[PET-MAD-S 1.6 (machine-learned potential)] AlGeO3 in P-31m, trigonal: cell volume per atom = 11.7 A^3/atom